Simulation summary

Formula  Symmetry  Functional  Result
tetragonal NaGa4  I4/mmm, #139  r²SCAN  unit-cell volume (10 atoms) 196.0 Å³
γ-TiCu  -  SevenNet-0 (machine-learned potential)  unit-cell volume 57.54 Å³; number of atoms in the cell 4; volume per atom 14.38 Å³
hexagonal FeCo4Mn  P6/mmm, #191  r²SCAN  unit-cell volume 69.87 Å³; number of formula units Z 1
rhombohedral Ca3Cu2Al2As4  R-3m, #166  r²SCAN+rVV10  unit-cell volume (hexagonal axes) 703.6 Å³; number of formula units Z 3
trigonal Ge3Si  P3m1, #156  RPBE+D3  unit-cell volume (8 atoms) 183.9 Å³; volume per atom 22.98 Å³
monoclinic USnSe3  P21/m, #11  r²SCAN+rVV10  unit-cell volume 267.7 Å³; number of formula units Z 2
rhombohedral Mn3WO6  R3, #146  MACE-MPA-0 (machine-learned potential)  unit-cell volume (hexagonal axes) 373.7 Å³; number of atoms in the cell 30
orthorhombic LiMg2AlS4  Cmmm, #65  r²SCAN  unit-cell volume 270.1 Å³; number of formula units Z 2
orthorhombic Hf3GeO8  Pmmm, #47  PBEsol  unit-cell volume 140.4 Å³; number of atoms in the cell 12; volume per atom 11.70 Å³
cubic barium aluminum tantalate  Fm-3m, #225  PBEsol  unit-cell volume 500.7 Å³; number of atoms in the cell 40
tetragonal Ba2TaO4  I4/mmm, #139  r²SCAN  unit-cell volume 224.1 Å³; number of atoms in the cell 14
rhombohedral NaTi8O13  R-3, #148  r²SCAN  unit-cell volume (hexagonal axes) 720.1 Å³; number of atoms in the cell 66
tetragonal AgCuHgSnTe4  I-4, #82  r²SCAN  unit-cell volume 513.0 Å³; number of atoms in the cell 16
α-NaFeO2-type sodium indate  R-3m, #166  PBE  unit-cell volume (hexagonal axes) 155.8 Å³; number of formula units Z 3
MgPd2Ga  P4/mmm  SevenNet-l3i5 (machine-learned potential)  unit-cell volume 61.89 Å³; number of formula units Z 1
orthorhombic RbKMn4As4  Cmmm, #65  PBE  unit-cell volume 459.0 Å³; number of atoms in the cell 20
realgar (AsS)  P21/c  rev-vdW-DF2  unit-cell volume 779.4 Å³; number of atoms in the cell 32
cubic CaMg  Pm-3m, #221  HSE06  unit-cell volume (Z = 1) 63.52 Å³; volume per atom 31.76 Å³
orthorhombic SrCaSb2O4Cl2  Amm2, #38  HSE06  unit-cell volume (20 atoms) 363.9 Å³
Au2CuIn  P4/mmm  r²SCAN  unit-cell volume 68.31 Å³; number of atoms in the cell 4
monoclinic RbTl3(TeO3)2  C2, #5  r²SCAN+rVV10  unit-cell volume 982.6 Å³; number of formula units Z 4
ScInO3  R3c  PBEsol  unit-cell volume (hexagonal axes, 30 atoms) 364.3 Å³; volume per atom 12.14 Å³
orthorhombic KBa2BiO5  Immm, #71  r²SCAN  unit-cell volume (18 atoms) 338.8 Å³
tetragonal TiW2Cu  P4mm, #99  PET-MAD-S 1.6 (machine-learned potential)  unit-cell volume (Z = 1) 59.97 Å³